Ti2Ni3Cu3 (#155) by r2SCAN => unit cell volume (hexagonal axes) 293.3 Å³, number of atoms in the cell 24
Ge3Te4 (#166) by vdW-DF3-opt1 => conventional cell volume (hexagonal axes) 569.0 Å³, number of atoms in the cell 21, volume per atom 27.09 Å³
GaAlN2 (#8) by r2SCAN => unit cell volume 174.5 Å³, number of formula units Z 4
Pb4SSeTe2 (I4/mmm) by PET-OMAD-S (machine-learned potential) => cell volume 973.8 Å³, number of formula units Z 4
Li4NbSe2Cl3 (#160) by HSE06+D3 => unit cell volume (hexagonal axes) 477.3 Å³, number of formula units Z 3
MgAuZn2 (#225) by PET-OMat-S (machine-learned potential) => unit-cell volume (16 atoms) 260.1 Å³
GaB12C2 (#166) by PET-OMAD-S (machine-learned potential) => conventional cell volume (hexagonal axes, 45 atoms) 350.6 Å³, volume per atom 7.792 Å³
ScGaN2 (#227) by PBEsol => volume of the unit cell 660.0 Å³, number of atoms in the cell 64
PuGa (#139) by r2SCAN => unit cell volume 354.7 Å³, number of atoms in the cell 16
L21 FeCo2In by r2SCAN+rVV10 => unit cell volume (Z = 4) 207.4 Å³
AlBNP (#156) by LAK => unit-cell volume 46.35 Å³, number of atoms in the cell 4, volume per atom 11.59 Å³
BeCd2HgTe4 (#25) by MACE-MPA-0+D3(BJ) (machine-learned potential) => volume of the conventional unit cell (Z = 1) 252.1 Å³
face-centered cubic Sr by PBE => unit cell volume 217.7 Å³, number of atoms in the cell 4
rock-salt ScN (#225) by r2SCAN => unit cell volume 91.73 Å³, number of atoms in the cell 8, volume per atom 11.47 Å³
Bi4S4Br2ICl (#42) by rev-vdW-DF2 => unit-cell volume 1554 Å³, number of formula units Z 4, volume per atom 32.36 Å³
NaCl-type LaSb by r2SCAN+rVV10 => cell volume 278.6 Å³, number of atoms in the cell 8
Pt2Ag2Zn (I4/mmm) by PET-OMat-S (machine-learned potential) => unit cell volume (10 atoms) 159.7 Å³, volume per atom 15.97 Å³
Sc3AsTe3 (#11) by r2SCAN => unit-cell volume (Z = 2) 379.5 Å³
Y6N3S2O (#12) by SevenNet-l3i5 (machine-learned potential) => conventional cell volume (24 atoms) 401.1 Å³, volume per atom 16.71 Å³
TlGaPAs (R3m) by PBEsol => unit cell volume (hexagonal axes, Z = 3) 298.0 Å³
HgGa2SSe3 (#1) by PET-OMat-S+D3(BJ) (machine-learned potential) => unit-cell volume (7 atoms) 173.8 Å³
Hf3Zr2TiSn2 (#69) by HISS => unit cell volume (32 atoms) 682.0 Å³
V6PtGa5 (Immm) by r2SCAN => cell volume (24 atoms) 343.0 Å³
PbSnSTe (#160) by PBE => unit cell volume (hexagonal axes, 12 atoms) 359.7 Å³
Ge2As2O (#36) by vdW-DF3-opt2 => volume of the conventional unit cell 420.8 Å³, number of atoms in the cell 20, volume per atom 21.04 Å³
ZnHg3Te4 (#215) by SG4 => unit cell volume (8 atoms) 262.2 Å³
Ta4WTi2C7 (#8) by r2SCAN => cell volume (Z = 2) 301.9 Å³
rock-salt WN by PBEsol => unit-cell volume 79.54 Å³, number of formula units Z 4
Sn8SSe3Te4 (#12) by PBEsol => cell volume 903.6 Å³, number of formula units Z 2
CdSe (#160) by PET-MAD-S 1.6 (machine-learned potential) => unit cell volume (hexagonal axes, Z = 9) 519.4 Å³
Hf3N4 (#166) by PET-MAD-S 1.6 (machine-learned potential) => volume of the unit cell (hexagonal axes, 21 atoms) 250.8 Å³
K4MgNp3O12 (#229) by r2SCAN+U => unit cell volume (Z = 2) 593.6 Å³